Simulation summary

| compound | space group | method | ρ_ab (phonon-limited, 300 K) [μΩ-cm] | electron-phonon coupling parameter | conduction-electron mean free path at 300 K [nm] |
|---|---|---|---|---|---|
| HfTa2V3N6 | P-6m2 | DFT (r2SCAN) | 27.84 | 0.257 | 6.543 |